DFT results

compound & space group & functional & effective DOS N$_{v}$ (T = 300 K) [per cm³] & splitting between the top valence band and the next same-spin band [eV] & energy separation between the spin-up and spin-down valence-band maxima [eV] \\
\hline
PmGdV$_{2}$O$_{8}$ & I-4m2, no. 119 & r²SCAN & 4.6e+20 & 0.00 & 0.01 \\